Computed values

Task: estimate the r2SCAN result for Co3 Mn1 [Fm-3m].
Answer: mean Bader basin volume (Mn) 10.6 Å³ and mean Bader basin volume (Co) 11.8 Å³

Q: What does r2SCAN give for O3 Ru1 Sr1 [C2/m]?
A: The elastic constant (C11) is 195 GPa, the elastic constant (C12) is 64.9 GPa, the elastic constant (C13) is 103 GPa, the elastic constant (C22) is 318 GPa, the elastic constant (C23) is 62.1 GPa and the elastic constant (C33) is 225 GPa.

Task: estimate the HSE06 result for the oxygen 1s core state in Ir1 La1 Ni1 O6 [P312].
Answer: binding energy from the valence band top 526.56 eV

Task: estimate the r2SCAN+rVV10 result for Bi4 Sc2 Sr3 [C2/m].
Answer: calculated band gap 0.00 eV

Q: What does r2SCAN+rVV10 give for hexagonal Co(0001) deposited on cubic Si(111) (remark: this method failed a lab check: work of separation)?
A: The work of separation is 3.50 J/m².

Q: What does r2SCAN+rVV10 give for Au1 Te1 Y2 [Cmcm]?
A: The shear modulus is 34.1 GPa, the Young's modulus is 88.9 GPa, the Poisson ratio is 0.30, the density is 7.90 g/cm³, the hydrostatic bulk modulus is 75.0 GPa and the universal anisotropy index is 1.3.

Q: What does r2SCAN+rVV10 with HSE06 band edges give for Li vacancy in LiAlTe2 [I-42d] (remark: further charges may be stable)?
A: The unpaired electrons (charge 0) is 1 and the unpaired electrons (charge -1) is 0.00.

Task: estimate the r2SCAN+rVV10 result for MgTiO<sub>3</sub>(0001) covered by Cu(001) (remark: this method failed a lab check: a work of adhesion's change between two substrates).
Answer: work of separation 0.92 J/m², work of adhesion (at most twice the metal's surface energy) 0.92 J/m² and contact angle 123 degrees

Q: What does r2SCAN+rVV10 give for In2S3 [Cc]?
A: The elastic constant (C44) is 13.5 GPa, the elastic constant (C55) is 15.0 GPa, the elastic constant (C66) is 15.5 GPa, the elastic constant (C15) is 6.7 GPa, the elastic constant (C25) is -7.4 GPa and the elastic constant (C35) is -1.8 GPa.

Task: estimate the r2SCAN result for Co6 Ir1 Rh1 [P-6m2].
Answer: absorption of a small sphere in water (400 to 700 nm) 8.8 μm²/μm³ and absorption of a small sphere in water (700 to 1350 nm) 3.2 μm²/μm³

Task: estimate the r2SCAN result for a (0 0 1)-oriented surface of Co2 In1 Tb1 [Pmma] (In termination above Tb).
Answer: surface energy 0.91 J/m²

Task: estimate the r2SCAN result for ordered Hf<sub>0.75</sub>Zr<sub>0.25</sub>C [Pm-3m].
Answer: reflectance (450 nm) 39 %, reflectance (550 nm) 43 %, reflectance (633 nm) 46 % and reflectance (650 nm) 46 %